formula & symmetry & theory & remark & result \\
\hline
Sb2BiClI2 & Pmc2_1 & PBE+D3(BJ) & - & unit-cell volume 408.8 Å³; number of atoms in the cell 12; volume per atom 34.07 Å³ \\
PbSiP2 & I-42d & r2SCAN meta-GGA & - & unit-cell volume (Z = 4) 362.8 Å³ \\
Fe3Si & Fm-3m & DFT (PBEsol) & - & unit-cell volume 169.3 Å³; number of formula units Z 4 \\
GaAlAsSb & P3m1 & r2SCAN meta-GGA & - & unit-cell volume 103.2 Å³; number of formula units Z 1 \\
Ga2AlSb3 & I-4m2 & r2SCAN meta-GGA & - & unit-cell volume 347.8 Å³; number of atoms in the cell 12 \\
Li2Ni3F8 & P6_3mc & r²SCAN+U & - & unit-cell volume 281.6 Å³; number of formula units Z 2 \\
WN & P6_3mc & r2SCAN meta-GGA & - & unit-cell volume (4 atoms) 47.03 Å³; volume per atom 11.76 Å³ \\
Mg4As2S & P4/mmm & DFT (PBEsol) & - & unit-cell volume (7 atoms) 151.3 Å³ \\
Ac2PaPuN6 & P2_1/c & r2SCAN meta-GGA & - & unit-cell volume (Z = 2) 316.6 Å³; volume per atom 15.83 Å³ \\
CdMg4S5 & R3m & SevenNet-0 (machine-learned potential) & - & unit-cell volume (hexagonal axes, 30 atoms) 711.7 Å³; volume per atom 23.72 Å³ \\
Nb2Mo3N5 & P-6m2 & DFT (PBEsol) & - & unit-cell volume 102.0 Å³; number of atoms in the cell 10 \\
Rb3Ag2NiBr9 & P-3m1 & r²SCAN+U+rVV10 & - & unit-cell volume (Z = 1) 437.6 Å³; volume per atom 29.17 Å³ \\
NaBi2OsO6 & R3 & r2SCAN meta-GGA & - & unit-cell volume (hexagonal axes) 411.9 Å³; number of formula units Z 3; volume per atom 13.73 Å³ \\
NbSnTe3Se & Pm & rev-vdW-DF2 & - & unit-cell volume (Z = 1) 175.9 Å³; volume per atom 29.32 Å³ \\
Sn3PbHgSe5 & Cm & r2SCAN meta-GGA & doubtful: the cells may differ in a second way, such as a distortion that only some of them made, so their differences needn't come from the stated change & unit-cell volume (Z = 2) 548.6 Å³; volume per atom 27.43 Å³ \\
Cd5STe4 & I-4 & r2SCAN meta-GGA & - & unit-cell volume 660.2 Å³; number of formula units Z 2 \\
MnAlF5 & Cmcm & r²SCAN+U & - & unit-cell volume 338.0 Å³; number of formula units Z 4; volume per atom 12.07 Å³ \\
CrRhPd6 & P4/mmm & MACE-MPA-0 (machine-learned potential) & - & unit-cell volume 120.9 Å³; number of formula units Z 1; volume per atom 15.11 Å³ \\
Ta3Te5Se & Cm & r2SCAN meta-GGA & - & unit-cell volume 460.6 Å³; number of atoms in the cell 18; volume per atom 25.59 Å³ \\
GeIr2O5 & Pmc2_1 & r2SCAN meta-GGA & - & unit-cell volume 185.8 Å³; number of atoms in the cell 16 \\
CdPt5As & P4/mmm & r²SCAN+D3(BJ)-ATM & - & unit-cell volume (7 atoms) 113.7 Å³; volume per atom 16.24 Å³ \\
In2B3 & C2/m & r2SCAN meta-GGA & - & unit-cell volume 2486 Å³; number of atoms in the cell 160 \\
Tl2CdTe2 & P2_1/c & r2SCAN meta-GGA & - & unit-cell volume 698.0 Å³; number of formula units Z 4; volume per atom 34.90 Å³ \\
Ag2SnSeSTe & Cc & HSE06 hybrid DFT & - & unit-cell volume (Z = 4) 690.6 Å³ \\
Sc2CoIn8 & P4/mmm & SG4 & - & unit-cell volume 231.8 Å³; number of atoms in the cell 11; volume per atom 21.07 Å³ \\
CsCrSe & P4/nmm & r²SCAN+rVV10 & - & unit-cell volume (Z = 2) 169.5 Å³; volume per atom 28.25 Å³ \\
CdSnPAs & R3m & DFT (PBEsol) & - & unit-cell volume (hexagonal axes) 320.1 Å³; number of atoms in the cell 12; volume per atom 26.68 Å³ \\
GaAsO4 & C2221 & HSE06 hybrid DFT & - & unit-cell volume 380.4 Å³; number of formula units Z 4; volume per atom 15.85 Å³ \\
spinel Co2TiO4 & Fd-3m & HSE06 hybrid DFT & - & unit-cell volume 598.1 Å³; number of formula units Z 8 \\
B1 ThAs & - & r2SCAN meta-GGA & - & unit-cell volume 217.2 Å³; number of formula units Z 4 \\
Ca2AuP2 & C2/m & r2SCAN meta-GGA & - & unit-cell volume (20 atoms) 436.6 Å³ \\
MgZnO2 & Pmn2_1 & DFT (PBE) & - & unit-cell volume 98.91 Å³; number of formula units Z 2 \\